[r²SCAN+U] WO₂ in P2₁/c: density = 9.97 g/cm³ [experimental value: density = 11.05 g/cm³]
[r²SCAN] MoN in P3m1, substitutional H impurity at the N site, 1 in every 18 substituted: lattice constant a = 2.860 Å, lattice constant c = 2.831 Å, mean distance from the doped site to its 6 nearest neighbours = 2.163 Å, change in volume per atom = -0.446 %
[r²SCAN] MgTa2N4 in Cmcm, (100) surface, ending in 0.5 N (out of MgTa2N4) over MgTa2N3.5 (out of MgTa2N4) and MgTa2N4: filled surface states above valence top = 0.12 eV, tensile surface stress averaged over directions = -0.2 N/m
[r²SCAN] Hf2Ti4Ge3C3 in C2/c: formation energy = -0.9 eV per atom
[HSE06] MnHP₂O₇ in P2₁/c: sizes of the largest moments within atomic spheres (Mn) = 3.31 μB
[r²SCAN+rVV10] Ca₂HgZnS₄ (102) in I4̄2m: surface energy = 0.5 J/m²
[r²SCAN+U] Ba₂UVO₆ in R3̄m: volume = 15 Å³ per atom
[HSE06] Ir2Rh in Immm, (001) surface, 12.1 Å film: density of states within about 0.2 eV of the Fermi level = 0.863 states/eV per atom